Calculated properties

Within r2SCAN+rVV10 shifted to the HSE06 gap, K3UV2Se6 in C2/m is found to have a calculated excess of the optical onset over the energy gap of 0.08 eV, an absorption threshold for vertical transitions at α = 10 μm⁻¹ of 1.43 eV and an ideal solar conversion efficiency of a 0.5 micron thick PV cell without phonon-assisted absorption of 28.4 %.
La6MgGe2Se14 in P3 was studied in r2SCAN+rVV10 shifted to the HSE06 gap, where its calculated excess of the optical onset over the energy gap equals 0.50 eV, its absorption threshold for vertical transitions at α = 10 μm⁻¹ equals 2.94 eV, its direct absorption coefficient at 589 nm equals 0.00 per μm and its ideal solar conversion efficiency of a 0.5 micron thick PV cell without phonon-assisted absorption equals 7.6 %.
TlYSe2 in R-3m was studied in r2SCAN+rVV10 shifted to the HSE06 gap, where its calculated excess of the optical onset over the energy gap equals 1.11 eV, its absorption threshold for vertical transitions at α = 10 μm⁻¹ equals 3.38 eV, its direct absorption coefficient at 589 nm equals 0.00 per μm and its ideal solar conversion efficiency of a 0.5 micron thick PV cell without phonon-assisted absorption equals 3.9 %.
Within r2SCAN+rVV10 shifted to the HSE06 gap, Ag3NbSe2S2 in Cmm2 is found to have a calculated excess of the optical onset over the energy gap of 0.44 eV, an absorption threshold for vertical transitions at α = 10 μm⁻¹ of 2.94 eV, a direct absorption coefficient at 589 nm of 0.00 per μm and an ideal solar conversion efficiency of a 0.5 micron thick PV cell without phonon-assisted absorption of 6.9 %.